DFT results

| formula | symmetry | method | result |
|---|---|---|---|
| Zn3In2Te6 | C2 | r2SCAN+U | ρ 5.57 g/cm3; ΔE vs. competing phases 9 meV/atom |
| tetragonal Bi31GdO16SSe31 | P4mm | r2SCAN+rVV10 | ρ 8.19 g/cm3; ΔE vs. competing phases 55 meV/atom; cohesive energy 3.49 eV atom⁻¹ |
| orthorhombic Al2BeN4Si | Pmn21 | DFT (r2SCAN) | ρ 3.25 g/cm3; ΔE vs. competing phases 26 meV/atom; cohesive energy 5.84 eV atom⁻¹ |
| tetragonal MgSe4Sr3 | P4/mmm | DFT (r2SCAN) | ρ 4.365 g/cm3; mean nearest-neighbour (NN) spacing 2.926 Å; cell parameter a 4.352 Å; unit cell dimension c 12.11 Å; average distance between Se and its 6 nearest neighbours 3.062 Å |